1. K2NaHTe in P4/mmm, tetragonal: DFT-HSE06 calculated smallest direct gap 3.24 eV, calculated band gap including spin-orbit coupling 2.30 eV, calculated min. direct gap (incl. SOC) 3.09 eV